Calculated properties

Task: estimate the DFT (r2SCAN) result for CaTi2SnO6 in No. 26.
Answer: volume of the conventional unit cell (20 atoms) 238.8 Å³

Task: estimate the hybrid DFT (HSE06) result for HfTiSi in No. 139.
Answer: unit-cell volume 205.1 Å³ and number of formula units Z 4

Task: estimate the SevenNet-0 (machine-learned potential) result for D1a WNi4.
Answer: cell volume (Z = 2) 117.1 Å³

Q: What does rev-vdW-DF2 give for Mo4S3Te5 in Cm?
A: The unit cell volume is 542.4 Å³ and the number of atoms in the cell is 24.

Q: What does DFT (r2SCAN) give for CeNBr in P4/nmm?
A: The cell volume V (Z = 2) is 131.2 Å³.

Task: estimate the DFT (r2SCAN) result for MgBeSi2As4 in No. 82.
Answer: unit cell volume (Z = 2) 338.4 Å³ and volume per atom 21.15 Å³

Q: What does DFT-PBEsol give for Sc2Hg4Zn in No. 123?
A: The unit cell volume (Z = 1) is 145.7 Å³.

Q: What does r2SCAN+rVV10 give for RbIr2Sb2 in No. 139?
A: The conventional cell volume is 258.6 Å³ and the number of formula units Z is 2.

Task: estimate the hybrid DFT (HSE06) result for Ni2Cu2Al3 in I4mm.
Answer: unit cell volume 171.3 Å³ and number of atoms in the cell 14

Task: estimate the DFT (LDA) result for ZrSn2Te6 in No. 12.
Answer: cell volume (18 atoms) 539.7 Å³

Task: estimate the MACE-MPA-0 (machine-learned potential) result for SrSi2 in No. 141.
Answer: unit cell volume (12 atoms) 272.3 Å³

Q: What does DFT-PBE give for Cs3Ac2Br9 in No. 150?
A: The unit cell volume is 689.5 Å³ and the number of atoms in the cell is 14.

Task: estimate the hybrid DFT (HSE06) result for CuZn2GaTe4 in No. 121.
Answer: unit cell volume 453.3 Å³ and number of atoms in the cell 16

Q: What does OFR2 give for NbAl3 in No. 123?
A: The cell volume V is 65.13 Å³ and the number of atoms in the cell is 4.

Task: estimate the DFT-PBEsol result for WIrO4 in No. 113.
Answer: cell volume 132.0 Å³ and number of atoms in the cell 12

Q: What does DFT (r2SCAN) give for K2Ag3BH4 in No. 156?
A: The unit-cell volume (Z = 1) is 189.1 Å³.